hafnia (HfO2) (#31) by PBE0 -> conventional cell volume (Z = 2) 66.84 Å³
ZrTiSi4 (Amm2) by PET-OMat-S (machine-learned potential) -> volume of the conventional unit cell 187.3 Å³, number of atoms in the cell 12